r2SCAN gives monoclinic BiIrO₄ in P2₁/c, no. 14 a nearest-neighbour Ir–O distance of 1.92 Å and a nearest-neighbour Bi–O distance of 2.28 Å. r2SCAN predicts that As replacing S (As_{S}) (next to 3 Mg and 3 Pb) in monoclinic Mg₂Pb₃S₃Se₂ in C2/m, no. 12 (1 in 9) has a substitutional energy of 2.14 eV. r2SCAN gives triclinic Sr₂PtAlO₆ in P1̄, no. 2 a magnitude of e²qQ/h at the Al site of 0.357 MHz and a maximum aluminum nuclear quadrupole resonance (NQR) frequency of 0.097 MHz. r2SCAN predicts that monoclinic CsLiF₂ in C2/c, no. 15 has a root-mean-square displacement of fluorine atoms along a at 298 K of 0.147 Å, a √⟨u_b²⟩ of F at 298 K of 0.177 Å and a root-mean-square displacement of fluorine along the c axis at 298 K of 0.142 Å. HSE06 gives monoclinic EuGa₂Br₈ in C2/m, no. 12 a computed electronic band gap of 2.57 eV. MACE-MPA-0 (machine-learned potential) predicts that trigonal BaIrGeO₆ in P312, no. 149 (+2% biaxial strain in the (0001) plane) has a strain energy of 6.916 meV per atom and a half-trace of the in-plane stress tensor (compression negative) of 3.617 GPa. r2SCAN gives cubic K₂NaRhF₆ in Fm3̄m, no. 225 an elastic constant C11 of 115 GPa, an elastic constant C12 of 20.6 GPa and an elastic constant C44 of 19.2 GPa. r2SCAN+SOC gives triclinic C₁₈H₁₂CuS₁₂ in P1̄, no. 2 (remark: doubtful: it includes the strain energy of another functional's geometry) a formation enthalpy of 0.04 eV per atom. r2SCAN predicts that tetragonal Ta₂MoGa in P4/mmm, no. 123 has an atomic volume of 16.5 A^3/atom. HSE06 + spin-orbit coupling predicts that hole transport in rhombohedral P₂TeSe₆ in R3, no. 146 has a thermoelectric power at 600 K and a carrier density of 1e+18 cm⁻³ of 708 uV/K, a thermoelectric power at 600 K and a carrier density of 1e+19 cm⁻³ of 510 uV/K, a thermoelectric power at 600 K and a carrier density of 1e+20 cm⁻³ of 314 uV/K and a thermoelectric power at 600 K and a carrier density of 1e+21 cm⁻³ of 130 uV/K. r2SCAN+rVV10 predicts that monoclinic PbAc₂Br₈ in C2/m, no. 12 has a formation enthalpy of -1.97 eV per atom. r2SCAN predicts that the (101) surface plane of kyanite (Al₂SiO₅) in P1̄, no. 2 has a surface formation energy of 1.47 J/m^2. r2SCAN predicts that rhombohedral Ba₂Ag₁₅Sn₂ in R3̄m, no. 166 has a CIE 1976 lightness of 87, a color coordinate a* of 0.00, a color parameter b* of 5 and a C*ab of 5. HSE06 gives CuIn2PSe2 in I-4m2 (at 8 GPa) a computed lowest direct band-gap energy E_dir of 1.165 eV. r2SCAN predicts that rhombohedral BiAlO₃ has a ρ of 8.49 g/cm^3, an energy above the convex hull of competing phases of 52 meV per atom and a cohesion energy of 5.13 eV per atom. Experiment gives it a density of 8.201 g/cm³ (perovskite, from unit-cell volume). r2SCAN predicts that Sm5Tl3 in I4/mcm has an atomic volume of 29.9 A^3/atom.